Simulation summary

1. Cs2TiB2O6 (R-3m): r2SCAN shifted to the HSE06 gap n⊥c (λ = 589 nm) 1.89, refractive index at 589 nm for light polarized along c 1.77
2. Fe4CaAs3 (Pnma): r2SCAN elastic tensor component C44 56.2 GPa, elastic tensor component C55 25.3 GPa, elastic tensor component C66 39.2 GPa